DFT results

potassium chromium(III) sulfate [P-3], neutral potassium vacancy defect (Vac_K), K-rich | r2SCAN+U | total moment difference (final − initial) -1 μ_B
α-SrCr2O4, neutral strontium vacancy defect (Vac_Sr), site 2a at 0.25 0.25 0.14, Sr-rich | r2SCAN+U | total moment difference (final − initial) 0.0 μ_B
MgCdTe2 [R3m], neutral Mg vacancy, Mg-rich | r2SCAN+rVV10 | total moment difference (final − initial) 0.0 μ_B
bismuth nickelate [P-1], neutral bismuth vacancy defect (Vac_Bi), site 2i at 0.01 0.45 0.23, Bi-rich | r2SCAN+U | total moment difference (final − initial) 1 μ_B
C3H5NO2SZn [P2_12_12_1], neutral carbon vacancy defect (Vac_C), site 4a at 0.16 0.74 0.85, C-rich | r2SCAN+rVV10 | total moment difference (final − initial) 0.0 μ_B
CaFe3Ti4O12 [Im-3], neutral Ca vacancy, Ca-rich | r2SCAN+U | total moment difference (final − initial) 2 μ_B
hexagonal indium manganite [P6_3cm], neutral manganese vacancy defect (Vac_Mn), Mn-rich | r2SCAN+U | total moment difference (final − initial) 1 μ_B
HfZrO4 [P21], neutral Hf vacancy, Hf-rich | DFT (r2SCAN) | total moment difference (final − initial) 0.0 μ_B
PbSn3Te4 [Cmmm], neutral tellurium vacancy defect (Vac_Te), site 4i at 0 0.25 0, Te-rich | r2SCAN+rVV10 | total moment difference (final − initial) 0.0 μ_B
Ag2MgSnS4 [I-4], neutral tin vacancy defect (Vac_Sn), Sn-rich | DFT (r2SCAN) | total moment difference (final − initial) 0.0 μ_B
Zr3GeO8 [I-42m], neutral Ge vacancy, Ge-rich | DFT (r2SCAN) | total moment difference (final − initial) 0.0 μ_B
Cd2TeSe [P-4m2], neutral Cd vacancy, Cd-rich | r2SCAN+rVV10 | total moment difference (final − initial) 0.0 μ_B